Calculated properties

tetragonal B1 C1 Fe1 La1 (P4/nmm) by r²SCAN+SOC → orbital magnetic moment of lanthanum with spins along c -0.001 μ_B, orbital moment per Fe atom (M ∥ a) 0.055 μ_B
tetragonal Ga2 S8 Zn5 (I-4m2) by GGA-PBEsol → minimum optical phonon frequency ω_min at the Γ point (imaginary modes negative) 62.97 1/cm, mean high-frequency relative permittivity 6.245, mean κ_lat (T = 300 K) 13.02 W/m·K, phonon thermal conductivity perpendicular to the c-axis at room temperature 12.50 W/m·K, c-axis lattice thermal conductivity at room temperature 14.06 W/m·K, isotopically pure lattice thermal conductivity κ_pure at room temperature, averaged over x, y and z 13.51 W/m·K
monoclinic H2 O10 P3 V1 (P2_1/c) by r²SCAN+U → magnetization M 0.12 μB per atom
orthorhombic Mo2C(010)/hexagonal SrAg5(11-21) interface by r²SCAN+rVV10 → ideal work of separation (W_sep) 2.55 J m-2, shortest film–substrate distance 2.31 Å
orthorhombic C1 Cr1 Mn2 (Cmcm), neutral manganese vacancy, 24-atom cell, from the pure elements by revTPSS (remark: doubtful: it includes the strain energy of another functional's geometry) → energy of formation 2.39 eV
monoclinic Au5 Ir1 Zn6 (C2/m) by r²SCAN → per-atom electron population of the occupied Ir(5d) states 8.6, barycentre of the filled part of the Ir 5d band referenced to the Fermi energy -2.55 eV, per-atom electron population of the occupied Au(5d) states 9.8, barycentre of the filled part of the Au 5d band referenced to the Fermi energy -5.22 eV, per-atom electron population of the occupied Zn(3d) states 10, barycentre of the filled part of the Zn 3d band referenced to the Fermi energy -7.83 eV
orthorhombic C1 Hf2 N2 V1 (Imm2) by rMS-RPBEl (remark: not the ground state; doubtful) → D(E) averaged from about 0.2 eV below to about 0.2 eV above E_F 0.474 states/eV per atom
Ag2HgGeS4 (I-42m) by r²SCAN → rms displacement of S along c at 298 K 0.133 Å, √⟨u_⊥c²⟩ of S at 298 K 0.138 Å
In4 Ti5, (110)-cut slab, about 7 Å thick, with Pb for the outermost In by SCAN+rVV10 → D(E) averaged from about 0.2 eV below to about 0.2 eV above E_F 0.967 states/eV per atom
stannite-type CuZn2GaSe4, interstitial hydrogen atom, in the growth that favours it most by r²SCAN with HSE06 band edges → defect formation energy at the valence band maximum (q = +1) 0.95 eV, defect formation energy at the valence band maximum (q = 0) 2.34 eV, defect formation energy at the valence band maximum (q = -1) 3.42 eV
orthorhombic Ge1 La1 Sn1 (Cmcm) by r²SCAN → lightness (L*) 79, CIELAB a* 5, CIE b* 8, C*_ab 10
tetragonal Ga4 Ge1 Mg5 (P4/mmm) by r²SCAN → real relative permittivity (n² − k²) at 633 nm -17, ε″(633 nm) 5.2
hexagonal C1 F1 K1 O3 Zn1 (P-6c2), at 300 K by r²SCAN → isochoric heat capacity per unit volume 2.29 MJ/(m³ K)
orthorhombic Au5 Bi1 (Cmmm) by r²SCAN → V/N 19.5 Å^3/atom
tetragonal Ga4 Mg1 Ni5 (P4/mmm) by r²SCAN → ⟨V_Bader⟩(Mg) 5.5 Å³, ⟨V_Bader⟩(Ni) 14.0 Å³, ⟨V_Bader⟩(Ga) 11.9 Å³
tetragonal ordered Ba0.25Ca0.75Te (P4/mmm) by SevenNet-l3i5+D3(BJ) (machine-learned potential) → ΔH_f -1.67 eV atom⁻¹
wurtzite GaN (P63mc), Fe on Ga's site next to O on N's site by HSE06 → pairing energy for Fermi energy at the valence band edge (isolated defects minus complex) 0.09 eV, pairing energy for Fermi energy at mid-gap (isolated defects minus complex) 0.09 eV, pairing energy for Fermi energy at the conduction band edge (isolated defects minus complex) 0.91 eV, pairing energy for neutral pair from neutral constituents (isolated defects minus complex) 1.35 eV
tetragonal Ge1 Mg2 P4 Sn1 (I-4), magnesium vacancy, site 2a at 0 0 0 by r²SCAN with HSE06 band edges → ZPL (e⁻ capture at q = -1) 1.28 eV, reorganisation energy λ for electron capture by a centre of charge -1 0.27 eV, average vibrational quantum for electron capture by a centre of charge -1 25 meV, lower limit on the Huang–Rhys factor for electron capture by a center of charge -1 11.1, classical energy barrier to non-radiative electron capture by the defect in charge state -1 0.93 eV, emission peak energy for radiative electron capture in charge state -1 1.01 eV
tetragonal Cu4 Ga1 Ni15 (P4/mmm) by r²SCAN → ρ × λ (worst axis) 12.4 ×10⁻¹⁶ Ω m², spin polarisation of the current 39 %
trigonal Br6 Li1 Tc1 Tl1 (P-31c) by r²SCAN+rVV10 → n-type DOS effective mass 6.1 mₑ, effective conduction band density of states (300 K) 3.8e+20 cm^-3, energy distance to the next-lowest conduction band with the same spin orientation 0.00 eV, hole effective mass 0.67 mₑ, density of states effective mass of holes 0.61 mₑ, N_v at room temperature 1.2e+19 cm^-3
GdVO3 (Pnma) by r²SCAN+U → calculated direct band gap 0.93 eV
elpasolite-type K2LiFeF6 (Fm-3m), O substituting for F, 1 in 24 by r²SCAN+rVV10 → substitutional energy 2.92 eV
rhombohedral S5 Se1 Sn3 (R3) by LDA → V/N 22.0 Å^3/atom
hexagonal Ga1 Mn1 Pd1 (11-20) (P6_3/mmc) by r²SCAN → surface formation energy 1.48 J m-2
hexagonal Ru3 W1 (P6_3/mmc), As at infinite dilution by r²SCAN → enthalpy of solution of As -0.26 eV, enthalpy of solution of As at saturation 0.38 eV, lattice volume change per dissolved arsenic atom 1.2 Å³
tetragonal tricadmium silicate (Cd3SiO5) (P4/nmm), (101) facet by r²SCAN (remark: may be polar) → surface formation energy 1.51 J m-2
rhombohedral Ac3 O8 Pm1 Rb4 (R-3m) by r²SCAN → electron mass m* in the basal (ab) plane 0.44 mₑ, electron mass parallel to the c-axis 0.47 mₑ
orthorhombic Ce1 H3 Ir1 (Cmcm) by r²SCAN → μ_0M_s 0.20 T, spin polarization at the Fermi level 60 %
monoclinic Ag1 Br6 Gd1 Na2 (C2) by r²SCAN+rVV10 → magnetization M 0.70 μB per atom
tetragonal Mo4 Nb1 W2 (I4mm) by PBEsol+DMFT → max. long-lived d moment (PM state) 0.087 μ_B, largest instantaneous d-shell magnetic moment 1.753 μ_B, mass enhancement m*/m 1.066
rhombohedral chromium hexafluoride (CrF6) (R-3) by r²SCAN+rVV10 → electron mass m* in the basal (ab) plane 5.8 mₑ, electron mass parallel to the c-axis 12 mₑ
Sc2Mg2AuCd3 (P-4m2) by r²SCAN → absorptive part of the interband relative permittivity at 0.5 eV 42, absorptive part of the interband relative permittivity at 0.75 eV 46, absorptive part of the interband relative permittivity at 1 eV 40, absorptive part of the interband relative permittivity at 1.25 eV 25, absorptive part of the interband relative permittivity at 1.5 eV 15, absorptive part of the interband relative permittivity at 2 eV 9.8